DFT results

According to LDA, C5H8N4O4 in Cc (at 6 GPa) has an electron band mass of 3.39 m_0. According to r2SCAN+rVV10, Tl6MnTaS8 in P-43m has a minimum Mn–S interatomic distance of 2.11 Å, a minimum Ta–S interatomic distance of 2.27 Å and a minimum Tl–S interatomic distance of 3.09 Å. At the GW (G₀W₀@r2SCAN) level, ScZn3AlO6 in R3m (at 3 GPa) shows a calculated energy gap of 4.22 eV. According to HSE06, Sr2CdSb2 in Cmc21 (uniaxially strained by -1% along [001]) has a frequency of the lowest Γ-point optical mode (negative values denote imaginary frequencies) of 52.33 1/cm. At the r2SCAN level, YPt2In in P21/m shows an average Bader charge of Y of 1.82 e, an average Bader charge of Pt of -1.24 e and an average Bader charge of In of 0.66 e. According to r2SCAN, NdRu3B2 in P6/mmm has an EFG tensor eigenvalue Vzz for Ru of -6.47 ×10²¹ V/m², a Ru quadrupolar asymmetry parameter ηQ of 0.96, an abs(CQ) for Ru of 72.0 MHz, a highest zero-field quadrupole resonance frequency of the Ru nuclei of 19.1 MHz, an EFG tensor eigenvalue Vzz for B of -0.14 ×10²¹ V/m² and a B quadrupolar asymmetry parameter ηQ of 0.00. According to r2SCAN + SOC, holes in Th2O(PO4)2 in Cmce has a max. power factor/τ (T = 300 K) of 5.3 ×10¹⁰ W/(m K² s), a max. power factor/τ (T = 600 K) of 9.5 ×10¹⁰ W/(m K² s) and a max. power factor/τ (T = 900 K) of 11 ×10¹⁰ W/(m K² s). According to r2SCAN with HSE06 band edges, Sb on Sn's site in BeZnSn2As4 in I-4 (site 2d at 0 0.5 0.75) has an ε(0/+) − Ev of 0.89 eV and an Ec − ε(0/+) of 0.26 eV. According to r2SCAN, La2ZrO5 in Pnma has a mean atomic volume of 15.7 A^3/atom. According to r2SCAN, Ag5InGa2 in Immm has an imaginary part of the dielectric constant due to interband transitions at 3 eV of 6.8 and an imaginary part of the dielectric constant due to interband transitions at 5 eV of 3.5. According to r2SCAN, a (111)-oriented Ni3Cu surface in Pm-3m has a workfunction of 4.95 eV. At the r2SCAN level, a self-trapped electron in BaZrF6 in Cmme shows a trapping energy E_trap of 1.44 eV, a level position below the CBM of 2.98 eV, a structural distortion energy ΔE_dist of 1.54 eV and a migration barrier of 0.42 eV.